First-principles data

According to PBE+U, ferrous fluoride [No. 136] has a cell volume of 76.67 Å³ and a number of formula units Z of 2.

At the r2SCAN+rVV10 level, LaSe2Br2 [P-1] shows a cell volume (Z = 2) of 323.2 Å³.

According to MACE-MPA-0 (machine-learned potential), Pb4CdTe2S3 [Immm] has a cell volume V of 592.2 Å³, a number of atoms in the cell of 20 and a volume per atom of 29.61 Å³.

At the r2SCAN level, Mo2GeN [No. 187] shows a unit cell volume (4 atoms) of 50.92 Å³.

At the LDA level, Pb2STe [No. 166] shows a unit cell volume (hexagonal axes) of 339.6 Å³, a number of formula units Z of 3 and a volume per atom of 28.30 Å³.

At the r2SCAN level, TbPd2Ge [Pnma] shows a cell volume of 291.8 Å³ and a number of atoms in the cell of 16.

According to MACE-MPA-0 (machine-learned potential), Si2CN4 [No. 41] has a unit cell volume of 381.8 Å³, a number of formula units Z of 4 and a volume per atom of 13.64 Å³.

According to PET-MAD-S 1.6 (machine-learned potential), Hg2Zn2Se2TeS [P3m1] has a unit cell volume of 211.9 Å³ and a number of atoms in the cell of 8.

At the HSE06 level, aluminium vanadate [No. 141] shows a unit cell volume (24 atoms) of 260.3 Å³.

At the PBEsol level, Mg8Pd2Ag4SnSi [No. 12] shows a unit-cell volume (32 atoms) of 565.7 Å³.

According to PBEsol, TiMo2CrN4 [No. 156] has a unit cell volume of 73.93 Å³ and a number of formula units Z of 1.

According to r2SCAN+rVV10, MnRh3Sb4 [No. 194] has a volume of the unit cell (Z = 2) of 316.5 Å³ and a volume per atom of 19.78 Å³.

At the r2SCAN level, In4Al2Sb3As3 [No. 115] shows a cell volume V of 357.1 Å³ and a number of atoms in the cell of 12.

According to HSE06, Rh2TiSn [No. 139] has a unit-cell volume (Z = 2) of 122.8 Å³.

At the HSEsol level, MnRh2Ga [No. 225] shows a unit cell volume of 215.2 Å³ and a number of atoms in the cell of 16.

At the vdW-DF3-opt1 level, WSnS2Se2 [No. 164] shows a cell volume V (Z = 1) of 128.4 Å³.

At the SevenNet-l3i5 (machine-learned potential) level, Cs2PdBr3Cl [No. 38] shows a cell volume of 606.2 Å³, a number of atoms in the cell of 14 and a volume per atom of 43.30 Å³.

At the PBEsol level, AuAgIn8 [No. 21] shows a conventional cell volume (Z = 2) of 493.5 Å³.

At the PET-OMat-S (machine-learned potential) level, Cd3Mn3S2Se4 [P-3m1] (remark: not the ground state) shows a unit cell volume of 252.2 Å³, a number of atoms in the cell of 12 and a volume per atom of 21.02 Å³.

According to HSE06, ZrIrAgAl [No. 216] has a unit cell volume of 268.0 Å³ and a number of atoms in the cell of 16.

At the LDA level, dipotassium tungstate [No. 12] shows a conventional cell volume (28 atoms) of 471.5 Å³ and a volume per atom of 16.84 Å³.

According to vdW-DF2, tungsten difluoride dioxide [No. 26] has a unit cell volume of 204.7 Å³, a number of atoms in the cell of 10 and a volume per atom of 20.46 Å³.

At the LDA level, LiSrRhF6 [No. 149] shows a volume of the conventional unit cell of 117.7 Å³ and a number of atoms in the cell of 9.

According to r2SCAN, GaMo4Te4Se4 [No. 216] has a conventional cell volume (52 atoms) of 1239 Å³ and a volume per atom of 23.82 Å³.

At the PET-OMat-S (machine-learned potential) level, Ta4MnCo [No. 97] shows a unit cell volume (12 atoms) of 189.8 Å³ and a volume per atom of 15.81 Å³.

According to r2SCAN, ilmenite-type magnesium metastannate [No. 148] has a unit-cell volume (hexagonal axes, Z = 6) of 337.8 Å³.

According to r2SCAN, KSrBiO3 [P-3] has a cell volume of 231.5 Å³ and a number of formula units Z of 2.

At the r2SCAN level, Pb3CdTe4 [No. 12] shows a unit cell volume of 530.3 Å³ and a number of formula units Z of 2.

At the LDA level, magnesium indium selenide [No. 82] shows a volume of the conventional unit cell of 377.5 Å³ and a number of formula units Z of 2.

At the rVV10 level, C10H4N4S4 [P21/c] shows a volume of the conventional unit cell (Z = 2) of 559.9 Å³ and a volume per atom of 12.73 Å³.

According to LDA, cadmium sulphide [No. 194] has a volume of the unit cell of 79.14 Å³ and a number of atoms in the cell of 4.

According to r2SCAN+U, Dy2V2O7 [Fd-3m] has a cell volume V of 997.9 Å³ and a number of formula units Z of 8.